DFT results

[GGA-PBEsol] Ga5PAs3Sb (space group R3m): lowest Γ-point phonon frequency excluding acoustic modes (imaginary reported as negative) = 37.66 cm^-1
[r2SCAN + spin-orbit coupling] HgIn₄I₂Br₂ (space group C2/m): spin-splitting energy ΔE (VB) = 0.00 meV, valence-band spin-splitting constant = 0.00 eV Å, spin splitting ΔCB = 0.00 meV, CB spin-splitting coefficient α = 0.00 eV Å